Computed values

| Compound | Symmetry | Theory | Result |
|---|---|---|---|
| Nb3C2N | No. 164 | r2SCAN meta-GGA | cell volume V 66.54 Å³; number of atoms in the cell 6 |
| magnesium antimonide (Mg3Sb2) | No. 164 | r²SCAN+rVV10 | cell volume V (Z = 1) 129.6 Å³; volume per atom 25.92 Å³ |